Calculated properties

r²SCAN+rVV10 gives Al3Ru8Sn2Ta3 (Pm-3m, no. 221) a net magnetic moment per f.u. of 0.00 μ_B.
r2SCAN predicts that Na3BrCl2 (P-3m1) has a total spin moment of 0.00 μB per formula unit.